First-principles data

With r²SCAN with HSE06 band edges, we obtain for S_Sn in olivine-type Mg2SnS4 (defect formation energy minimized over growth conditions) a defect formation energy of the +2 charge state for EF at the valence band edge of -0.60 eV, a defect formation energy of the +1 charge state for EF at the valence band edge of 0.95 eV, a defect formation energy of the 0 charge state for EF at the valence band edge of 2.23 eV, a defect formation energy of the -1 charge state for EF at the valence band edge of 4.20 eV and a defect formation energy of the -2 charge state for EF at the valence band edge of 6.54 eV.
With r²SCAN, we obtain for ZrSnO4 [P-421m] an enthalpy of formation of -2.74 eV per atom.
Calculations on F_Se in HgGa4As4Se [R3m] (defect formation energy minimized over growth conditions) with r²SCAN+rVV10 with HSE06 band edges yield a formation energy ΔEf with the Fermi level at the center of the bandgap of 0.74 eV.
With r²SCAN+rVV10, we obtain for CsThBS4 [P2_1/m] a dNN(B–S) of 1.91 angstrom, a dNN(Th–S) of 2.74 angstrom and a dNN(Cs–S) of 3.44 angstrom.